amorphous Si25Sb10As7Se58; r²SCAN+rVV10 (remark: a learned potential made the glass; this method failed its lab check; its conductivities tend to be low); κ_AF at 600 K 0.147 W/m·K
La3ONTe2 (Pnma); r²SCAN+rVV10; principal component of the electric field gradient at the oxygen site -0.62 ×10²¹ V/m²; O-site field-gradient asymmetry parameter 0.60; O quadrupolar coupling constant C_Q (absolute value) 0.381 MHz; highest O NQR frequency 0.108 MHz; principal component of the electric field gradient at the nitrogen site -1.48 ×10²¹ V/m²; N-site field-gradient asymmetry parameter 0.32